Q: What does r2SCAN give for an indium-for-silicon substitution (next to 4 Mo, 6 Si and 2 W) in W2TiMoSi4 (Pmm2, #25) (1 out of 16)?
A: The N(E) within ~0.4 eV of E_F is 0.475 states/eV per atom.

Task: estimate the r2SCAN result for Zr6Ti4AgAu (I4/mmm, #139).
Answer: N(E) within ~0.4 eV of E_F 1.084 states/eV per atom

Q: What does LDA give for Sc6As2PSe3 (C2/m, #12)?
A: The N(E) within ~0.4 eV of E_F is 0.387 states/eV per atom.

Q: What does AM05 give for Hf2Ta2WRu (Pmm2) (2 + 2 superlattice)?
A: The N(E) within ~0.4 eV of E_F is 0.929 states/eV per atom.